Simulation summary

1. rhombohedral Sb (R-3m): r²SCAN+rVV10 conventional cell volume (hexagonal axes) 184.0 Å³, number of atoms in the cell 6
2. BiSbCrO5 (P-1): PBE+U cell volume V (Z = 2) 229.3 Å³, volume per atom 14.33 Å³